Computed values

r2SCAN, harmonic run on monoclinic Ti₂NiSi₂ in C2/m, #12 finished: highest r2SCAN phonon frequency = 473 cm^-1, minimum r2SCAN phonon frequency at cell-doubling zone-boundary points (negative if imaginary) = 65 cm^-1, r2SCAN ratio of the top to the bottom of the first phonon gap (1 if gapless) = 1.1, volumetric lattice heat capacity C_V/V at 298 K from r2SCAN harmonic phonons = 2.573 MJ/(m³·K)
r2SCAN, harmonic run on ZrCoBe in Cmcm finished: highest r2SCAN phonon frequency = 494 cm^-1, minimum r2SCAN phonon frequency at cell-doubling zone-boundary points (negative if imaginary) = 83 cm^-1, r2SCAN ratio of the top to the bottom of the first phonon gap (1 if gapless) = 1.46, volumetric lattice heat capacity C_V/V at 298 K from r2SCAN harmonic phonons = 2.667 MJ/(m³·K)